First-principles data

| Crystal | Space group | Method | Remark | Result |
|---|---|---|---|---|
| Ca2IN | R-3m | DFT-PBEsol | - | cell volume (hexagonal axes, Z = 3) 265.1 Å³ |
| RuTaV2 | F-43m | r2SCAN+rVV10 | - | cell volume (Z = 4) 228.3 Å³; volume per atom 14.27 Å³ |
| Pb2SSe | P3m1 | revPBE | - | cell volume 121.5 Å³; number of atoms in the cell 4 |
| TiTa2NbC4 | Pmm2 | MACE-MPA-0 (machine-learned potential) | - | cell volume (Z = 1) 87.86 Å³ |
| Li4SrSb2 | R-3m | PET-OMat-S (machine-learned potential) | - | cell volume (hexagonal axes, Z = 3) 490.5 Å³; volume per atom 23.36 Å³ |
| AgAuSe2 | C2/m | vdW-DF3-opt1 | - | cell volume (Z = 2) 176.6 Å³ |
| Al2Ca2CdGa2Zn3 | C2 | DFT-r2SCAN | - | cell volume 395.4 Å³; number of atoms in the cell 20 |
| CoLa2Ru3 | R-3m | SevenNet-l3i5 (machine-learned potential) | - | cell volume (hexagonal axes, 18 atoms) 334.1 Å³ |
| FeAl2 | Pmmm | MACE-MPA-0 (machine-learned potential) | - | cell volume 45.51 Å³; number of atoms in the cell 3 |
| PdPtZr2 | Pmn2_1 | DFT-HSE06 | - | cell volume 151.3 Å³; number of atoms in the cell 8; volume per atom 18.91 Å³ |
| FeLaNaO4 | P4/nmm | r2SCAN+U | - | cell volume (14 atoms) 180.2 Å³ |
| Co3Ge | Pm-3m | DFT (LDA) | doubtful | cell volume (Z = 1) 41.92 Å³; volume per atom 10.48 Å³ |
| AsBr2SbSn4 | P2/m | DFT-r2SCAN | - | cell volume 243.1 Å³; number of formula units Z 1 |
| GaGePSi | R3m | DFT-HSE06 | - | cell volume (hexagonal axes) 250.2 Å³; number of atoms in the cell 12; volume per atom 20.85 Å³ |
| Ca8N2P2SeTe | Amm2 | DFT-HSE06 | - | cell volume (28 atoms) 657.4 Å³ |
| O16TiW7 | P1 | DFT-PBEsol | - | cell volume 239.1 Å³; number of formula units Z 1 |
| Cl3K2Tl | Immm | DFT-PBEsol | - | cell volume 370.5 Å³; number of formula units Z 2; volume per atom 30.88 Å³ |
| AgC4N3 | Ima2 | r2SCAN+D3(BJ) | - | cell volume (Z = 4) 479.5 Å³ |
| MoTl6 | Fm-3m | MACE-MPA-0 (machine-learned potential) | - | cell volume 789.0 Å³; number of atoms in the cell 28; volume per atom 28.18 Å³ |
| CuF6Nb | C2/m | DFT-r2SCAN | - | cell volume 237.6 Å³; number of formula units Z 2; volume per atom 14.85 Å³ |
| Br6Cl2Na6Ni | Fm-3m | r2SCAN+U+rVV10 | - | cell volume 1511 Å³; number of atoms in the cell 60 |
| Si4TiW | Amm2 | DFT-r2SCAN | - | cell volume 167.2 Å³; number of atoms in the cell 12 |
| Fe2Li7O9 | P1 | r2SCAN+U | - | cell volume 146.7 Å³; number of atoms in the cell 18 |
| Hg2SSe | P3m1 | Stillinger-Weber (force field) | - | cell volume 106.3 Å³; number of formula units Z 1 |